DFT results

Formula & Space group & System & Method & Result \\
\hline
defect-spinel Al$_2$S$_3$ & - & sulfur vacancy (VS), 16h position, fractional coordinates 0, 0.01, 0.75, optimal growth conditions for forming this defect & r²SCAN with HSE06 band edges & formation energy with the Fermi level at midgap 0.60 eV \\
Sc$_2$ZnSnO$_6$ & R3, no. 146 & - & PBEsol & elastic Debye temperature θ$_D$ 513.8 K \\
CdAl$_4$Sb$_4$S & R3m, no. 160 & - & r²SCAN+rVV10 and r²SCAN & Fröhlich α (electrons) 0.191; e⁻ polaron binding energy 6.0 meV; m*$_{pol}$ (electron) 0.19 m_e; Fröhlich polaron coupling constant for holes 0.324; E$_b$ (hole polaron) 10 meV; polaron-renormalised hole mass 0.59 m_e \\
V$_4$GaGe & P4/mmm, no. 123 & +2% biaxial strain in (001), no Poisson relaxation & r²SCAN & minimum optical phonon frequency ω$_{min}$ at the Γ point (imaginary modes negative) 126.7 cm^-1 \\
Ba$_2$Rh$_3$InSn$_4$ & P$\bar{4}$m2, no. 115 & - & r²SCAN & theoretical electronic band gap E$_g$ with SOC included 0.00 eV \\
Nb5Ge4 & Pnma & - & r²SCAN & cell volume per atom 16.8 A^3/atom \\
Bi$_3$AsTe$_3$S$_3$ & R3m, no. 160 & - & r²SCAN+rVV10 & EFG V$_{zz}$ (As) -2.47 ×10²¹ V/m²; electric field gradient asymmetry η at the arsenic nucleus 0.00; absolute value of eQV_zz/h at the arsenic nucleus 18.6 MHz; highest As NQR frequency 9.29 MHz \\
V8Au & I4/mmm & -1% biaxial strain in the (001) plane & PET-OMat-S (machine-learned potential) & minimum optical phonon frequency ω$_{min}$ at the Γ point (imaginary modes negative) 111.6 cm^-1 \\